Pb5CdS3Te3 (P3m1) by SevenNet-l3i5 (machine-learned potential) -> unit cell volume (12 atoms) 358.5 Å³
RhCd2H (P4/mmm, tetragonal) by r2SCAN meta-GGA -> cell volume 69.00 Å³, number of formula units Z 1, volume per atom 17.25 Å³
rock-salt LiBr by SCAN -> cell volume 164.6 Å³, number of atoms in the cell 8
rock-salt TiC (Fm-3m, cubic) by DFT (PBEsol) -> volume of the conventional unit cell (Z = 4) 79.08 Å³
La2HgPbSi2 (Imm2, orthorhombic) by DFT (PBEsol) -> volume of the conventional unit cell 302.9 Å³, number of atoms in the cell 12
TaWCN (R3m, rhombohedral) by SevenNet-0 (machine-learned potential) -> volume of the unit cell (hexagonal axes, 12 atoms) 132.2 Å³, volume per atom 11.02 Å³
Ru2Ge (P-62m) by DFT (PBEsol) -> cell volume 126.7 Å³, number of atoms in the cell 9, volume per atom 14.07 Å³
ScTaO4 (P-4m2, tetragonal) by DFT (PBEsol) -> volume of the conventional unit cell 62.31 Å³, number of formula units Z 1
HgSe (P42/mnm) by Stillinger-Weber (force field) -> unit cell volume 242.3 Å³, number of atoms in the cell 8
BaNi2As2 (C2/m, monoclinic) by DFT (PBE) -> volume of the unit cell (Z = 2) 204.7 Å³
TaTiCo (Ima2, orthorhombic) by vdW-DF3-opt2 -> unit cell volume 176.5 Å³, number of atoms in the cell 12
GdPdTl (P-62m, hexagonal) by r2SCAN meta-GGA -> cell volume V 203.5 Å³, number of atoms in the cell 9, volume per atom 22.61 Å³
Mg14ZnGa (Amm2, orthorhombic) by r2SCAN meta-GGA -> volume of the unit cell 684.8 Å³, number of formula units Z 2
Na2Mg3Te4 (P-43m) by r²SCAN+rVV10 -> unit cell volume (9 atoms) 299.9 Å³
Cu2HgSiSTe2Se (Cm) by r2SCAN meta-GGA -> conventional cell volume (16 atoms) 391.5 Å³
Al4GaAs2Sb3 (Cm, monoclinic) by r2SCAN meta-GGA -> unit cell volume 533.1 Å³, number of formula units Z 2, volume per atom 26.65 Å³